First-principles data

formula	symmetry	system	functional	remark	result
Cl4 Cs2 V1	I4/mmm	-	r²SCAN+U+rVV10	-	electron band mass 1.70 m_e
Cu2 Mg1 S1 Si1 Te3	Cm	-	r2SCAN	-	Kurtz–Perry effective second-harmonic generation coefficient d$_{KP}$ 51.8 pm/V; largest nonlinear optical coefficient d with fundamental and second harmonic polarised in the same direction 87.1 pm/V; nonlinear optical Miller delta δ$_M$ 0.123 pm/V
Mn2InC	P63/mmc	-	r2SCAN	-	unscreened Drude plasma energy 2.65 eV; smallest principal Drude plasma energy ħω_p 2.04 eV; position of the lowest plasmon resonance 12.30 eV; solar-weighted absorptance of an optically thick sample 46 %; visible light transmittance of a 10 nm film 21 %; width of the energy range where the principal components of Re ε differ in sign 0.00 eV
Ba2Pd5Au12	R-3m	-	r2SCAN	-	⟨q$_{Bader}$⟩(Ba) 1.40 e; ⟨q$_{Bader}$⟩(Pd) -0.03 e; ⟨q$_{Bader}$⟩(Au) -0.22 e
Cu1 Mg5 Ni4	P4/mmm	-	r2SCAN	-	⟨q$_{Bader}$⟩(Mg) 1.56 e; ⟨q$_{Bader}$⟩(Ni) -1.60 e; ⟨q$_{Bader}$⟩(Cu) -1.40 e
Pb5SeS4	I4/mmm	-	r²SCAN+rVV10 shifted to the HSE06 gap	-	n$_∞$ 3.80; electronic part of the relative permittivity (ε$_{el}$) 14.4; real refractive index (589 nm) 4.68; birefringence in the long-wavelength limit 0.021; birefringence (λ = 589 nm) 0.013; direct optical absorption onset E$_{onset}$ at 1 μm⁻¹ 0.94 eV
hexagonal Dy$_2$O$_3$	-	oxygen-site sulfur (SO), site 1a at 0 0 0, in the growth that favours it most	r²SCAN with HSE06 band edges	further charges may be stable	energy of formation for net charge 0 with the electron chemical potential at the VBM 1.37 eV
rock-salt PaN (111) grown on 1T'-MoTe$_2$ (001)	-	-	r²SCAN+rVV10	-	interfacial work of separation 2.32 J m-2; d$_{min}$ (film–substrate) 3.05 Å; ΔΦ (PaN relative to MoTe$_2$) -1.43 eV
glassy silicon lithium aluminum strontium oxide (Li/(Si+Li+Al+Sr) = 0.23, Al/(Si+Li+Al+Sr) = 0.15, Sr/(Si+Li+Al+Sr) = 0.12)	-	-	r²SCAN+rVV10	a learned potential made the glass	k$_{min}$(300 K) in the Cahill-Pohl model 1.0 W/m·K; Cahill-Pohl lower limit to the thermal conductivity at high T 1.2 W/m·K; longitudinal acoustic velocity 5.66 km/s; transverse sound velocity 3.20 km/s
Ti2CN	R-3m	-	r2SCAN	-	average on-site force constant of Ti 239 N/m; average on-site force constant of C 272 N/m; average on-site force constant of N 222 N/m
Ce1 Li2 Sc1 Se4	P2/m	-	r2SCAN	-	energy above the convex hull 29 meV/atom; atomisation energy per atom 4.51 eV per atom; calculated density 4.63 g/cc
Ba1 Ca1 In2 Rh1	P4/mmm	-	r2SCAN	-	lightness in the CIE L*a*b* color space 74; CIELAB a* 0.00; CIELAB b* (+ yellow, − blue) 2; C* value in CIELAB color space 2
Ba1 Mn1 O6 Os1	P312	spins parallel	TM	-	net spin moment 0.3 μ_B/atom
Ag1 Cu5	R32	-	PET-OMAD-S (machine-learned potential)	-	lowest optical phonon frequency at Γ (imaginary shown as negative) 91.81 cm-1
Ni1 Sc2 Tc1(310) surface	Fm-3m	no spin	r²SCAN+rVV10	-	surface energy per unit area 2.1 J m-2
Nb6 Si1 W1	Pm-3	on the lattice of V6WSi	PBEsol+DMFT	-	theoretical band gap E$_g$ 0.0 eV